Simulation summary

Sn3Ir2RhSc3 [P-62m] | r²SCAN | zz component of the Sc electric-field-gradient tensor in its principal axis system 2.61 ×10²¹ V/m² | EFG asymmetry (Sc) 0.44 | Sc quadrupolar coupling constant C_Q (absolute value) 13.9 MHz | highest-frequency Sc NQR line 2.92 MHz | zz component of the Rh electric-field-gradient tensor in its principal axis system 8.92 ×10²¹ V/m² | EFG asymmetry (Rh) 0.00
C19H17N [P2_1] | r2SCAN+rVV10 | zz component of the N electric-field-gradient tensor in its principal axis system -9.33 ×10²¹ V/m² | EFG asymmetry (N) 0.31 | N quadrupolar coupling constant C_Q (absolute value) 4.61 MHz | highest-frequency N NQR line 3.81 MHz
C24H40O2 [P-1] | r2SCAN+rVV10 | zz component of the O electric-field-gradient tensor in its principal axis system -17.5 ×10²¹ V/m² | EFG asymmetry (O) 0.90 | O quadrupolar coupling constant C_Q (absolute value) 10.8 MHz | highest-frequency O NQR line 2.91 MHz
ScY3 [Pmm2] | r²SCAN | zz component of the Sc electric-field-gradient tensor in its principal axis system 0.08 ×10²¹ V/m² | EFG asymmetry (Sc) 0.15 | Sc quadrupolar coupling constant C_Q (absolute value) 0.418 MHz | highest-frequency Sc NQR line 0.089 MHz
Zn6Y2Ge3 [P-62m] | r²SCAN | zz component of the Y electric-field-gradient tensor in its principal axis system -2.78 ×10²¹ V/m² | EFG asymmetry (Y) 0.00 | zz component of the Ge electric-field-gradient tensor in its principal axis system 3.46 ×10²¹ V/m² | EFG asymmetry (Ge) 0.39 | Ge quadrupolar coupling constant C_Q (absolute value) 16.4 MHz | highest-frequency Ge NQR line 2.70 MHz
Tl2SeBr6 [I4/m] | r2SCAN+rVV10 | zz component of the Tl electric-field-gradient tensor in its principal axis system -3.03 ×10²¹ V/m² | EFG asymmetry (Tl) 0.00 | zz component of the Se electric-field-gradient tensor in its principal axis system 0.87 ×10²¹ V/m² | EFG asymmetry (Se) 0.00
Cs2SiP2 [Ibam] | r2SCAN+rVV10 | zz component of the Cs electric-field-gradient tensor in its principal axis system -6.81 ×10²¹ V/m² | EFG asymmetry (Cs) 0.64 | Cs quadrupolar coupling constant C_Q (absolute value) 0.564 MHz | highest-frequency Cs NQR line 0.116 MHz | zz component of the Si electric-field-gradient tensor in its principal axis system -0.59 ×10²¹ V/m² | EFG asymmetry (Si) 0.58
Nd3Tl [Pm-3m] | r²SCAN | zz component of the Tl electric-field-gradient tensor in its principal axis system 0.00 ×10²¹ V/m²
OsKRb2O4 [I4/mmm] | r²SCAN | zz component of the Rb electric-field-gradient tensor in its principal axis system 2.96 ×10²¹ V/m² | EFG asymmetry (Rb) 0.45 | Rb quadrupolar coupling constant C_Q (absolute value) 9.56 MHz | highest-frequency Rb NQR line 4.94 MHz | zz component of the K electric-field-gradient tensor in its principal axis system 4.08 ×10²¹ V/m² | EFG asymmetry (K) 0.37
Hf6MoFe5 [Cmmm] | r²SCAN | zz component of the Mo electric-field-gradient tensor in its principal axis system -1.28 ×10²¹ V/m² | EFG asymmetry (Mo) 0.36 | Mo quadrupolar coupling constant C_Q (absolute value) 0.683 MHz | highest-frequency Mo NQR line 0.200 MHz
Mn3VHf2 [R-3m] | r²SCAN | zz component of the Hf electric-field-gradient tensor in its principal axis system -4.43 ×10²¹ V/m² | EFG asymmetry (Hf) 0.00 | Hf quadrupolar coupling constant C_Q (absolute value) 361 MHz | highest-frequency Hf NQR line 77.4 MHz | zz component of the V electric-field-gradient tensor in its principal axis system -0.95 ×10²¹ V/m² | EFG asymmetry (V) 0.00
La2Co2Zn [C2/c] | r²SCAN | zz component of the La electric-field-gradient tensor in its principal axis system 11.5 ×10²¹ V/m² | EFG asymmetry (La) 0.95 | La quadrupolar coupling constant C_Q (absolute value) 57.3 MHz | highest-frequency La NQR line 11.1 MHz | zz component of the Co electric-field-gradient tensor in its principal axis system -1.89 ×10²¹ V/m² | EFG asymmetry (Co) 0.92
KTl4Cl5 [Immm] | r2SCAN+rVV10 | zz component of the K electric-field-gradient tensor in its principal axis system 0.48 ×10²¹ V/m² | EFG asymmetry (K) 0.70 | K quadrupolar coupling constant C_Q (absolute value) 0.703 MHz | highest-frequency K NQR line 0.379 MHz
C10H8ClNO [P-1] | r2SCAN+rVV10 | zz component of the O electric-field-gradient tensor in its principal axis system 16.7 ×10²¹ V/m² | EFG asymmetry (O) 0.98 | O quadrupolar coupling constant C_Q (absolute value) 10.3 MHz | highest-frequency O NQR line 2.74 MHz | zz component of the N electric-field-gradient tensor in its principal axis system -8.22 ×10²¹ V/m² | EFG asymmetry (N) 0.02
ordered Ba0.5Sr0.5Zn [P4/mmm] | r²SCAN | zz component of the Ba electric-field-gradient tensor in its principal axis system -2.34 ×10²¹ V/m² | EFG asymmetry (Ba) 0.00 | Ba quadrupolar coupling constant C_Q (absolute value) 13.3 MHz | highest-frequency Ba NQR line 6.67 MHz | zz component of the Sr electric-field-gradient tensor in its principal axis system 1.42 ×10²¹ V/m² | EFG asymmetry (Sr) 0.00
AuCu8Se6 [R-3] | r²SCAN | zz component of the Se electric-field-gradient tensor in its principal axis system 13.5 ×10²¹ V/m² | EFG asymmetry (Se) 0.64
Sc8Ge3Te4S [R-3m] | r²SCAN | zz component of the Ge electric-field-gradient tensor in its principal axis system 0.70 ×10²¹ V/m² | EFG asymmetry (Ge) 0.12 | Ge quadrupolar coupling constant C_Q (absolute value) 3.33 MHz | highest-frequency Ge NQR line 0.554 MHz | zz component of the S electric-field-gradient tensor in its principal axis system -0.27 ×10²¹ V/m² | EFG asymmetry (S) 0.00
CsCd2InBr8 [P-1] | r2SCAN+rVV10 | zz component of the Cs electric-field-gradient tensor in its principal axis system -6.03 ×10²¹ V/m² | EFG asymmetry (Cs) 0.29 | Cs quadrupolar coupling constant C_Q (absolute value) 0.500 MHz | highest-frequency Cs NQR line 0.106 MHz | zz component of the Cd electric-field-gradient tensor in its principal axis system 3.36 ×10²¹ V/m² | EFG asymmetry (Cd) 0.70
ZnPdCa2 [P4/mmm] | r²SCAN | zz component of the Ca electric-field-gradient tensor in its principal axis system 0.57 ×10²¹ V/m² | EFG asymmetry (Ca) 0.27 | Ca quadrupolar coupling constant C_Q (absolute value) 0.558 MHz | highest-frequency Ca NQR line 0.119 MHz | zz component of the Pd electric-field-gradient tensor in its principal axis system 2.14 ×10²¹ V/m² | EFG asymmetry (Pd) 0.00
In4PtRhSc2 [Amm2] | r²SCAN | zz component of the Rh electric-field-gradient tensor in its principal axis system -1.84 ×10²¹ V/m² | EFG asymmetry (Rh) 0.47
LaHfRh2 [P4/mmm] | r²SCAN | zz component of the La electric-field-gradient tensor in its principal axis system -21.2 ×10²¹ V/m² | EFG asymmetry (La) 0.00 | La quadrupolar coupling constant C_Q (absolute value) 106 MHz | highest-frequency La NQR line 22.6 MHz | zz component of the Hf electric-field-gradient tensor in its principal axis system 5.37 ×10²¹ V/m² | EFG asymmetry (Hf) 0.00
PbTaSbO6 [P-31c] | r²SCAN | zz component of the Pb electric-field-gradient tensor in its principal axis system -5.11 ×10²¹ V/m² | EFG asymmetry (Pb) 0.00 | zz component of the Ta electric-field-gradient tensor in its principal axis system 11.4 ×10²¹ V/m² | EFG asymmetry (Ta) 0.00 | Ta quadrupolar coupling constant C_Q (absolute value) 877 MHz | highest-frequency Ta NQR line 188 MHz
Ba2Pt4Zn3Sn [P-4m2] | r²SCAN | zz component of the Ba electric-field-gradient tensor in its principal axis system -2.39 ×10²¹ V/m² | EFG asymmetry (Ba) 0.54 | Ba quadrupolar coupling constant C_Q (absolute value) 13.7 MHz | highest-frequency Ba NQR line 7.16 MHz | zz component of the Sn electric-field-gradient tensor in its principal axis system -6.86 ×10²¹ V/m² | EFG asymmetry (Sn) 0.00
SnPd6Y [P4/mmm] | r²SCAN | zz component of the Y electric-field-gradient tensor in its principal axis system 0.73 ×10²¹ V/m² | EFG asymmetry (Y) 0.00 | zz component of the Sn electric-field-gradient tensor in its principal axis system -2.16 ×10²¹ V/m² | EFG asymmetry (Sn) 0.00